Calculated properties

With r2SCAN, we obtain for orthorhombic Co1 Mn1 Si4(101) (space group Cmce) (spin-restricted) a surface energy γ of 1.8 J/m².

With r2SCAN, we obtain for the (001) surface of Sc2Cr3Si4 (space group P41212) (ending in half a plane of Cr over Sc) a surface energy γ of 2.0 J/m².

Calculations on the (100) surface of Sc3MgRu2 (space group P4/mmm) (ending in half a plane of MgRu2 over 3 Sc) with r2SCAN yield a surface energy γ of 1.8 J/m².

Calculations on orthorhombic B2 Ba4 N4 O1(310) (space group Cmce) (outermost layer N, subsurface Ba) with r2SCAN yield a surface energy γ of 0.7 J/m².

With r2SCAN, we obtain for tetragonal Al2 Pd1 Tc1(221) (space group P4/mmm) a surface energy γ of 2.3 J/m².

Calculations on orthorhombic Al1 Si2 Zr2(100) (space group Immm) (thickness t = 5.8 Å) with r2SCAN yield a surface energy γ of 1.9 J/m².

With r2SCAN+rVV10, we obtain for monoclinic Ag1 Cu1 Sn1 Te3(101) (space group P21/m) (remark: perhaps lowered by a distortion) a surface energy γ of 0.4 J/m².

With r2SCAN, we obtain for tetragonal As2 Mg1 Ni2(103) (space group I4/mmm) (spin-restricted) a surface energy γ of 0.4 J/m².

Calculations on tetragonal Be1 Pd2(103) (space group I4/mmm) (outermost layer Pd, subsurface Be) with r2SCAN yield a surface energy γ of 1.7 J/m².

Calculations on the (121) surface of Fe9Sn (space group P4/m) with r2SCAN yield a surface energy γ of 2.0 J/m².

Calculations on tetragonal Co1 Ta1 Tl1 W1(001) (space group I4/mmm) with r2SCAN yield a surface energy γ of 0.6 J/m².

Calculations on hexagonal Co1 Se2 Ti6(10-10) (space group P-62m) (thickness t = 17.8 Å) with SevenNet-l3i5 (machine-learned potential) yield a surface energy γ of 0.8 J/m².

Calculations on hexagonal Ni3Sn(10-11) (outermost layer 2 Ni, subsurface NiSn) with r2SCAN yield a surface energy γ of 1.9 J/m².

With r2SCAN, we obtain for orthorhombic O3 Sc1 Y1(100) (space group Pnma) (outermost layer 2 O, subsurface YO) a surface energy γ of 1.4 J/m².

With r2SCAN+rVV10, we obtain for hexagonal C1 Cr1 Mo2 N2(11-20) (space group P-6m2) (thickness t = 8.5 Å) a surface energy γ of 3.1 J/m².

Calculations on the (010) surface of BaSrGe2 (space group Pmc21) (18.8 Å film) with r2SCAN yield a surface energy γ of 0.7 J/m².